crystal & symmetry & theory & wavenumber of the most intense infrared band [cm⁻¹] & absolute infrared intensity of the most intense band [km/mol] & sum of IR intensities [km/mol] & ω$_{LO}$,max [cm⁻¹] \\
\hline
SrP7 & P21/c & r2SCAN & 135 & 75.6 & 649 & 478 \\
potassium tin oxide K$_2$SnO$_2$ & No. 19 & r2SCAN & 489 & 561 & 2143 & 624 \\
thortveitite-type cadmium pyrovanadate & - & r2SCAN & 702 & 3575 & 12306 & 996 \\
vimsite (calcium metaborate dihydrate) & - & r2SCAN & 965 & 1612 & 9822 & 3708 \\